According to r²SCAN, Sr<sub>2</sub>Au<sub>4</sub>Ga<sub>3</sub>Al (P-4m2) has a density of states at the Fermi energy including spin-orbit interaction of 0.41 per eV per atom.
According to r²SCAN, Hf<sub>8</sub>C<sub>3</sub>N<sub>4</sub> (C2/m) has a density of states at the Fermi energy including spin-orbit interaction of 0.18 per eV per atom and a spin-orbit-corrected cohesive energy E<sub>coh</sub> of 7.51 eV per atom.
At the r²SCAN level, WMoBe<sub>4</sub> (P-3m1) shows a density of states at the Fermi energy including spin-orbit interaction of 0.30 per eV per atom.
According to r²SCAN, CoBiAs (P21/c) has a density of states at the Fermi energy including spin-orbit interaction of 0.09 per eV per atom.
At the r²SCAN level, Au₆CuMg (P4/mmm) shows a density of states at the Fermi energy including spin-orbit interaction of 0.31 per eV per atom.
At the r²SCAN level, Pt<sub>6</sub>In<sub>2</sub>H (Fm-3m) shows a density of states at the Fermi energy including spin-orbit interaction of 0.40 per eV per atom.
At the r2SCAN+rVV10 level, AlGeTe<sub>3</sub> (Cmc2<sub>1</sub>) shows a density of states at the Fermi energy including spin-orbit interaction of 0.44 per eV per atom.
At the r²SCAN level, SmZnSn (P6<sub>3</sub>/mmc) shows a density of states at the Fermi energy including spin-orbit interaction of 0.17 per eV per atom.
At the r²SCAN level, La<sub>8</sub>Au<sub>2</sub>Ga (C2/m) shows a density of states at the Fermi energy including spin-orbit interaction of 0.85 per eV per atom.
According to r²SCAN, Au<sub>8</sub>Zn (I4/mmm) has a density of states at the Fermi energy including spin-orbit interaction of 0.33 per eV per atom.
According to r²SCAN, Hf2S3 (R-3) has a density of states at the Fermi energy including spin-orbit interaction of 0.34 per eV per atom and a spin-orbit-corrected cohesive energy E<sub>coh</sub> of 5.89 eV per atom.
According to r²SCAN, TiW<sub>2</sub>B<sub>2</sub> (P4/mbm) has a density of states at the Fermi energy including spin-orbit interaction of 0.19 per eV per atom and a spin-orbit-corrected cohesive energy E<sub>coh</sub> of 7.03 eV per atom.